Simulation summary

r2SCAN+rVV10 predicts that Os2AgF12 [P-1] has an electric field gradient Vzz at Ag of -10.0 ×10²¹ V/m² and an asymmetry parameter η of the Ag EFG tensor of 0.29.
r2SCAN meta-GGA predicts that Fe2ScBP [I4mm] has an electric field gradient Vzz at Sc of -1.63 ×10²¹ V/m², an asymmetry parameter η of the Sc EFG tensor of 0.00, a Sc NQCC (absolute value) of 8.67 MHz, a highest zero-field quadrupole resonance frequency of the Sc nuclei of 1.86 MHz, an electric field gradient Vzz at Fe of -1.12 ×10²¹ V/m² and an asymmetry parameter η of the Fe EFG tensor of 0.69.
r2SCAN meta-GGA predicts that W3ScB4 [Pmm2] has an electric field gradient Vzz at Sc of -0.19 ×10²¹ V/m², an asymmetry parameter η of the Sc EFG tensor of 0.34, a Sc NQCC (absolute value) of 0.991 MHz and a highest zero-field quadrupole resonance frequency of the Sc nuclei of 0.210 MHz.
r2SCAN meta-GGA gives Sr2ZnIrO6 [I4/m] an electric field gradient Vzz at Sr of -4.42 ×10²¹ V/m², an asymmetry parameter η of the Sr EFG tensor of 0.00, a Sr NQCC (absolute value) of 32.6 MHz, a highest zero-field quadrupole resonance frequency of the Sr nuclei of 5.43 MHz, an electric field gradient Vzz at Zn of 1.60 ×10²¹ V/m² and an asymmetry parameter η of the Zn EFG tensor of 0.00.
r2SCAN meta-GGA predicts that CaTiIr2Si [I-4m2] has an electric field gradient Vzz at Ca of 3.64 ×10²¹ V/m², an asymmetry parameter η of the Ca EFG tensor of 0.00, a Ca NQCC (absolute value) of 3.59 MHz, a highest zero-field quadrupole resonance frequency of the Ca nuclei of 0.769 MHz, an electric field gradient Vzz at Ti of 1.10 ×10²¹ V/m² and an asymmetry parameter η of the Ti EFG tensor of 0.00.
r2SCAN+rVV10 gives C24H10Cl4N2 [C2/c] an electric field gradient Vzz at N of -8.24 ×10²¹ V/m², an asymmetry parameter η of the N EFG tensor of 0.16, a N NQCC (absolute value) of 4.07 MHz and a highest zero-field quadrupole resonance frequency of the N nuclei of 3.22 MHz.
r2SCAN meta-GGA gives Sc12Fe6Ga [Im-3] an electric field gradient Vzz at Sc of -2.92 ×10²¹ V/m², an asymmetry parameter η of the Sc EFG tensor of 0.03, a Sc NQCC (absolute value) of 15.6 MHz, a highest zero-field quadrupole resonance frequency of the Sc nuclei of 3.33 MHz, an electric field gradient Vzz at Fe of -5.38 ×10²¹ V/m² and an asymmetry parameter η of the Fe EFG tensor of 0.42.
r2SCAN meta-GGA gives Ni4Zr2ScSi4 [Immm] an electric field gradient Vzz at Sc of 0.79 ×10²¹ V/m², an asymmetry parameter η of the Sc EFG tensor of 0.21, a Sc NQCC (absolute value) of 4.21 MHz, a highest zero-field quadrupole resonance frequency of the Sc nuclei of 0.897 MHz, an electric field gradient Vzz at Zr of -4.55 ×10²¹ V/m² and an asymmetry parameter η of the Zr EFG tensor of 0.89.